A Hf-on-Pt substitution in 1T-PtS2 (site fraction 1/9) was studied in HSE (remark: doubtful: it includes the strain energy of another functional's geometry), where its substitution energy equals -3.47 eV.
Ba4SbP [P4/mmm] was studied in GGA-PBEsol, where its lowest optical phonon at the zone centre (negative if imaginary) equals 43.94 cm⁻¹, its resistivity from phonons at 300 K (in the basal plane) equals 70.59 μΩ cm, its resistivity from phonons at 300 K (along c) equals 70.98 μΩ cm, its electron-phonon coupling constant λ equals 0.289 and its electrons' mean free path at 300 K equals 5.067 nm.
Within r²SCAN, AuCrS4 [P2/m] (at 600 K) is found to have a lattice thermal conductivity of 11 W/(m K), an isotopically pure lattice thermal conductivity of 11 W/(m K), a lattice thermal conductivity in 100 nm grains of 7.2 W/(m K), a lattice thermal diffusivity of 5.1 mm²/s, an isochoric heat capacity of 2.05 MJ/(m³ K) and a heat capacity weighted anharmonic linewidth percent of frequency of 1.7.
An Ir-site vacancy in IrPS [P2_13] (optimal growth conditions for forming the defect) was studied in r2SCAN with HSE06 band edges (remark: further charges may be stable), where its formation energy with Fermi level at valence band top (charge -3) equals 8.67 eV.
Within r²SCAN, 3R-AgAlO2 (temperature: 300, carriers: electrons, doping: 19) is found to have an electrons' deformation potential of 7.2 eV and an electronic permittivity, as AMSET was given it of 5.3.
Within r2SCAN with HSE06 band edges, a Sm-on-Ba substitution in Ba2HfO4 (barium hafnium oxide) [I4/mmm] (optimal growth conditions for forming the defect) (remark: further charges may be stable) is found to have a formation energy with Fermi level in mid gap of -0.42 eV.
Within rev-vdW-DF2, ordered In0.75Ga0.25S [Cm] is found to have a hole mass (harmonic mean over directions) of 0.241 m_e.
Ba on the Y site in tetragonal double perovskite Ba2O6TaY was studied in r2SCAN with HSE06 band edges, where its zero phonon line (electron capture at charge 0) equals 3.92 eV, its relaxation energy (electron capture at charge 0) equals 1.60 eV, its mean phonon energy (electron capture at charge 0) equals 53 meV, its classical barrier to nonradiative capture (electron capture at charge 0) equals 0.84 eV, its emission peak if radiative (electron capture at charge 0) equals 2.32 eV and its emission width at 300 K (electron capture at charge 0) equals 0.78 eV.